a-Te-Si-Ga (14 at.% Si and 6 at.% Ga, balance Te) by HSE06 (remark: a learned potential made the glass) → computed Eg (without band tails) 1.466 eV
Hf₄InC₃ [P6₃/mmc] by r2SCAN → a 3.305 Å, cell parameter along the c axis 25.36 Å, crystal density 11.97 g cm⁻³, mean nearest-neighbour distance 2.361 Å
KHPo [Pm] by r2SCAN+rVV10 → dNN(H–H) 0.75 Å, shortest K–H distance 2.88 Å, dNN(Po–Po) 3.23 Å
ZnTe (110)/cubic CuI (110) interface by r2SCAN+rVV10 → work of separation 0.702 J m-2, minimum interfacial distance 2.51 Å, dipole-induced potential shift at the interface 0.0123 eV
Te2As2Se [R-3m], sheet, 1 layer by PET-MAD-S 1.6+D3(BJ) (machine-learned potential) → cleavage energy Ecl 0.37 J m-2
a-IZO (In:Zn = 51:49) by r2SCAN+rVV10 (remark: a learned potential made the glass) → mass per unit volume 6.246 g cm⁻³, E-modulus 98.950 GPa, mean cationic coordination number ⟨CN⟩ 4.830, mean bond length ⟨d⟩ 2.087 Å, ΔE_form -1.659 eV atom⁻¹
La2Rh4PtAs3 [P-4m2] by r2SCAN → 400–700 nm absorption cross section per volume of a sphere in water in the small-particle limit 16 μm²/μm³, 700–1350 nm absorption cross section per volume of a sphere in water in the small-particle limit 5.6 μm²/μm³
GdPdSi [Pmmn] by r2SCAN → volume per atom 19.1 Å³ per atom
magnesium orthovanadate (Mg₃V₂O₈) [Cmce], conduction-band electrons by HSE06 + spin-orbit coupling (remark: The electrons are so heavy that they may hop rather than move in bands, which the calculation assumes) → Seebeck coefficient (1e+18 cm⁻³ doping, 600 K) -823 μV K⁻¹, Seebeck coefficient (1e+19 cm⁻³ doping, 600 K) -624 μV K⁻¹, Seebeck coefficient (1e+20 cm⁻³ doping, 600 K) -426 μV K⁻¹, Seebeck coefficient (1e+21 cm⁻³ doping, 600 K) -230 μV K⁻¹
AgIn₃ [P4/mmm] by r2SCAN → CIELAB lightness L* 95, CIE 1976 a* coordinate 0.00, CIE 1976 b* coordinate -1, CIELAB chroma C* 1
Cs₂Zn₃SiP₄ [C222] by HSE06 → computed band gap 1.26 eV
F-43m SiGe(110) on F-43m BeTe(110) by r2SCAN+rVV10 → work of separation 1.74 J m-2, minimum distance across the interface 2.24 Å, dipole-induced energy shift at the interface 0.57 eV
Sr₇CaCo₃Fe₅O₂₄ [Cm] by r2SCAN+U → mean atoms-in-molecules (AIM) charge on Sr 1.63 e, mean atoms-in-molecules (AIM) charge on Ca 1.65 e, mean atoms-in-molecules (AIM) charge on Co 1.75 e, mean atoms-in-molecules (AIM) charge on Fe 1.96 e, mean atoms-in-molecules (AIM) charge on O -1.17 e
Y₂H₂Br₃Cl [P3m1] by r2SCAN+rVV10 → volume per atom 21.4 Å³ per atom
calcium orthovanadate (Ca₃V₂O₈) [R3̄m] by HSE06 → computed band gap 5.04 eV; vs measured: Ca3V2O8 (R3c): optical gap 3.5 eV (fundamental absorption boundary, optical absorption)
Hf₂PdGa₂ [P4/mbm] by r2SCAN → average QTAIM atomic volume of Hf 15.4 Å^3, average QTAIM atomic volume of Pd 21.8 Å^3, average QTAIM atomic volume of Ga 17.4 Å^3
CaRhSi4 [C2/m] by r2SCAN → main component Vzz of the EFG tensor at Ca 1.90 ×10²¹ V/m², EFG asymmetry parameter η at the Ca site 0.99, modulus of the calcium nuclear quadrupole coupling e²Qq/h 1.88 MHz, highest zero-field quadrupole resonance frequency of the Ca nuclei 0.359 MHz, main component Vzz of the EFG tensor at Rh -4.07 ×10²¹ V/m², EFG asymmetry parameter η at the Rh site 0.50
lithium erbium tetraphosphate (LiErP₄O₁₂) [C2/c] by r2SCAN → density of states effective mass for electrons 0.53 m_e, CB effective density of states at 300 K 9.6e+18 cm⁻³, splitting between the lowest and second-lowest conduction bands 0.79 eV, mh* 17 m_e, density of states effective mass of holes 14 m_e, valence-band effective DOS at 300 K 1.3e+21 cm⁻³
K₃TaTe₃S [R3m] by r2SCAN+rVV10 → formation energy per atom -1.07 eV atom⁻¹
NaBGeO4 [I-4], (100) surface, 7.2 Å film by mBEEF → surface ionisation energy 5.43 eV
ordered Mg₀.₂₅Cd₀.₇₅Te [Amm2], Mg vacancy defect by r2SCAN+rVV10 with HSE06 band edges (remark: further charges may be stable) → ZPL (e⁻ capture at q = -1) 1.07 eV, reorganization energy for electron capture by the q = -1 defect 0.44 eV, average phonon energy ⟨ħω⟩ for electron trapping at a defect of charge -1 15 meV, lower bound on the Huang–Rhys factor S for electron capture in charge state -1 30.0, classical barrier for electron capture by multiphonon emission at a center of charge -1 0.23 eV, luminescence peak if a centre of charge -1 captures an electron radiatively 0.63 eV
Ca₃La₂ [R3̄m], at 8 GPa by r2SCAN → electronic density of states near the Fermi level (within about 0.2 eV) 1.224 states/eV per atom
SrPt₂SnSb [P4/nmm] by r2SCAN → hyperbolic spectral bandwidth Δ(ħω) 0.00 eV, mean ε2 over 800–2500 nm (interband only, no Drude term) 25
nickel selenate (NiSeO₄) [Cmcm], at 600 K by r2SCAN+U → phonon thermal conductivity in the a direction inside one 100 nm grain 5.0 W m⁻¹ K⁻¹, b-axis lattice thermal conductivity of a single 100 nm grain 3.6 W m⁻¹ K⁻¹, κL along c in a single 100 nm grain 3.7 W m⁻¹ K⁻¹